film of Ir(111) on rutile-structured TiO2(100)
functional: r2SCAN+rVV10
remark: this method failed a lab check: a work of adhesion's change between two substrates
work of separation: 0.95 J/m²
work of adhesion (at most twice the metal's surface energy): 0.95 J/m²
contact angle: 132 degrees

Y2Pt6ZnB (yttrium platinum zinc boride) (R-3m)
functional: r2SCAN
states at the Fermi level per eV per atom of its element (Y 4d): 0.38
states at the Fermi level per eV per atom of its element (Pt 5d): 0.20
states at the Fermi level per eV per atom of its element (Zn 3d): 0.009
states at the Fermi level per eV per atom of its element (B 2p): 0.33

K2TlUCl6 (potassium thallium uranium chloride) (C2/m)
functional: r2SCAN+U
nearest neighbours (U–Cl): 2.77 Å
nearest neighbours (K–Cl): 3.13 Å
nearest neighbours (Tl–Cl): 3.13 Å

intermetallic RhCoCu2Al6 (P3m1), (11-20)-oriented surface, 4.1 Å thick film
functional: r2SCAN
mean distance to the nearest neighbour: 2.444 Å
distance between the film's outermost nuclei: 2.211 Å
shortest distance between two atoms: 2.366 Å

lithium niobate-type zinc metagermanate, Al dopant on a Ge site
functional: r2SCAN with HSE06 band edges
unpaired electrons (charge 0): 1
unpaired electrons (charge -1): 0.00

intermetallic AuPt (Pmmn)
functional: HSE06
density of states within about 0.2 eV of the Fermi level: 0.554 states/eV per atom
mean Fermi velocity: 5.516 10⁵ m/s

CsKLi2Se2 (cesium potassium lithium selenide) (P4mm)
functional: PET-MAD-S 1.6 (machine-learned potential)
elastic constant C44: 8.79 GPa
Poisson's ratio (Hill average): 0.231
longitudinal speed of sound in a polycrystal: 3.079 km/s
transverse speed of sound in a polycrystal: 1.822 km/s
elastic Debye temperature: 198.8 K

Rb2Pd3Se4 (rubidium palladium selenide) (Fddd), Rb on the Pd site, crystallographic site 8a located at 0.12, 0.12, 0.12
functional: r2SCAN+rVV10 with HSE06 band edges
unpaired electrons (charge 0): 1
unpaired electrons (charge -1): 0.00

hexagonal PdTe(10-10)/hexagonal NbN(10-10) stack
functional: r2SCAN+rVV10
work of separation: 0.654 J/m²
shortest distance across: 2.17 Å
contact potential: -0.644 eV

intermetallic YAg2Ga2 (P4/nmm)
functional: r2SCAN
absorption of a small sphere in water (400 to 700 nm): 23 μm²/μm³
absorption of a small sphere in water (700 to 1350 nm): 4.6 μm²/μm³

intermetallic InYZn (P-62m)
functional: r2SCAN
density of states within about 0.2 eV of the Fermi level: 0.361 states/eV per atom

tetragonal TaMoN(001)/orthorhombic MgTe2O5(110) stack
functional: r2SCAN+rVV10
remark: this method failed a lab check: work of separation
work of separation: 1.34 J/m²

Ba2ZnF6 (barium zinc fluoride) (Cmce), hole carriers
functional: r2SCAN with spin–orbit coupling
remark: The holes are so heavy that they may hop rather than move in bands, which the calculation assumes
Seebeck coefficient at 900 K (doping 1e+18 per cm³): 846 μV/K
Seebeck coefficient at 900 K (doping 1e+19 per cm³): 648 μV/K
Seebeck coefficient at 900 K (doping 1e+20 per cm³): 449 μV/K
Seebeck coefficient at 900 K (doping 1e+21 per cm³): 248 μV/K

intermetallic Hf5Zn (Cmmm), Mo dopant on a Hf site (site 1 of 3), on 1 of 30 sublattice sites
functional: r2SCAN+D3(BJ)-ATM
substitution energy: 0.12 eV

Pb5SnSe3S3 (P4/mmm)
functional: SOGGA
formation energy: -0.50 eV per atom

Zr5Zn4Ga (P4/mmm)
functional: r2SCAN
volume: 18.4 Å³ per atom